Calculated properties

Task: estimate the r²SCAN with HSE06 band edges result for an Al-for-Si substitution in CaMgSi$_2$O$_6$ in #15.
Answer: (+/0) defect level below the bottom of the conduction band 6.37 eV, (0/-) defect level above the top of the valence band 1.68 eV and (0/-) defect level below the bottom of the conduction band 4.82 eV